DFT results

Calculations on Mo3WSe2S6 in P-6m2 (temperature: 600 K) with r²SCAN+rVV10 yield a third- to second-order force ratio F3/F2 in percent at classical thermal displacements of 17, a percent of heat-carrying phonon scattering due to four-phonon processes of 6 and an off-diagonal contribution to lattice thermal conductivity in percent of 0.00.
With r2SCAN, we obtain for MnBPO in Pmc21 an O 2p orbital occupancy per atom of 4.7 and a DOS-weighted average of E − EF over occupied O 2p states of -6.83 eV.
With r2SCAN, we obtain for Au6SrGe in R-3m (remark: metallic, and in good metals electrons carry most of the heat) a Pugh ratio (K/G) of 8.91, a longitudinal speed of sound of 2.89 km/s, a transverse elastic wave velocity vt of 0.90 km/s, an average sound speed v_avg of 1.03 km/s, a θ_Debye of 109 K and a κph,min of 0.33 W m⁻¹ K⁻¹.
With r2SCAN, we obtain for ScSbO4 in P2/c a me* of 0.53 m₀.
Calculations on TbHS in P-6m2 with r²SCAN shifted to the HSE06 gap yield a long-wavelength refractive index of 2.61, an ion-clamped dielectric constant of 6.80, an index of refraction at 589 nm of 2.76, a long-wavelength refractive-index anisotropy of 0.037, a birefringence (λ = 589 nm) of 0.066 and a direct optical absorption onset E_onset at 1 μm⁻¹ of 3.04 eV.
With r2SCAN, we obtain for TaHf2C in C2/m (NSP calculation) a crystallographic density Dx of 13.55 g/cm^3, an E_coh of 7.60 eV atom⁻¹ and a N(EF) of 0.753 per eV per atom.
With r2SCAN, we obtain for Al replacing Si neighboring N replacing O in zircon-type ZrSiO4 (remark: Al_Si–N_O(+4) has rearranged away from the named sites) a metastable (4+/5+) transition level above the valence band of -0.65 eV.
With r²SCAN+U, we obtain for Sr3AgFe2O8 in Pmm2 a B0 of 134 GPa.
Calculations on VNbTi2Si4 in Pmmm (-4.5% isotropic strain within the (010) plane) with OFR2 yield a density of states within about 0.2 eV of the Fermi energy of 0.427 states/eV per atom, a ΔE vs. the undeformed cell of 75.19 meV/atom and an avg. in-plane stress (+ = tension) of -20.60 GPa.
Calculations on Bi4Ge3O12(100) [I-43d] with a 4H SiC(11-20) overlayer with r²SCAN+rVV10 yield a work of separation per unit area of 2.48 J/m2, a shortest interatomic distance across the interface of 1.63 Å and an interface dipole barrier of -0.26 eV.
Calculations on SnCdSbP in I212121 (temperature: 600 K) with r²SCAN+rVV10 yield an a-axis lattice thermal conductivity of a single 100 nm grain of 1.3 W m⁻¹ K⁻¹, a lattice thermal conductivity along the b axis within a single 100 nm grain of 1.6 W m⁻¹ K⁻¹ and a lattice thermal conductivity along the c axis within a single 100 nm grain of 1.2 W m⁻¹ K⁻¹.
Calculations on VZn2BiO6 in Pnma with r²SCAN+rVV10 yield a largest longitudinal-mode acousto-optic figure of merit of 11.26 10⁻¹⁵ s³/kg, a max. Brillouin FOM (n⁷p²/ρv) of 452 10⁻⁹ m² s/kg, a pressure dependence of the mean index of refraction d⟨n⟩/dP of 7.54 10⁻³ per GPa and a maximum stress-optic coefficient of 8.90 per TPa.